triclinic FeV(PO₄)₂ (P1, no. 1) by r2SCAN+U => energy above the convex hull 18 meV atom⁻¹, density 3.42 g cm⁻³
powellite (calcium molybdate) by r2SCAN => effective mass of electrons in the (001) plane 2.5 m_0, effective mass of electrons along the crystallographic c axis 5.2 m_0